Computed values

formula; symmetry; functional; result
CuAu-ordered CuAlSe₂; -; r²SCAN + spin-orbit coupling; "undoped conductivity σ along lattice vector a divided by scattering time τ at 900 K 0.00055 ×10¹⁸ per Ω m s; intrinsic c-axis conductivity normalised by the relaxation time τ at 900 K 0.00029 ×10¹⁸ per Ω m s"
Na2HgNiF6; P21/c; r²SCAN+U; "mean net atomic charge of Na from Bader analysis 0.91 e; mean net atomic charge of Hg from Bader analysis 1.31 e; mean net atomic charge of Ni from Bader analysis 1.49 e; mean net atomic charge of F from Bader analysis -0.77 e"